According to PBEsol, InGaZnO4 in R3m (-1% uniaxial strain along [0001]) has a lowest optical phonon at the zone centre (negative if imaginary) of 87.04 cm⁻¹, a mean lattice thermal conductivity at 300 K of 20.23 W/(m K), a lattice thermal conductivity across the c axis at 300 K of 22.20 W/(m K) and a mean lattice thermal conductivity at 300 K with a single isotope of each element of 20.62 W/(m K).
According to r²SCAN, a neutral selenium vacancy defect in hexagonal In2TeSe in P-6m2, #187 (under selenium-rich conditions) has a formation energy of 2.96 eV.
At the r2SCAN+rVV10 level, monoclinic C14H10N2O5Zn in P2/c, #13 shows a density of 1.85 g/cm³.
At the r2SCAN shifted to the HSE06 gap level, triclinic ZnInGaSe2S2 in P1, #1 shows a calculated onset above band gap of 0.08 eV, an onset of direct absorption at 10 per μm of 3.48 eV, a direct absorption at 589 nm of 0.00 per μm and an efficiency of an ideal solar cell 0.5 μm thick by direct absorption of 10.2 %.